{"formula": "Ge2 La8 Ru1", "sg": "C2/m", "xc": "r2SCAN meta-GGA", "EFG tensor eigenvalue Vzz for Ru [×10²¹ V/m²]": -6.35, "EFG asymmetry (Ru)": 0.22, "Ru quadrupolar coupling constant CQ (absolute value) [MHz]": 70.7, "highest Ru NQR frequency [MHz]": 21.0, "EFG tensor eigenvalue Vzz for Ge [×10²¹ V/m²]": 3.53, "EFG asymmetry (Ge)": 0.56}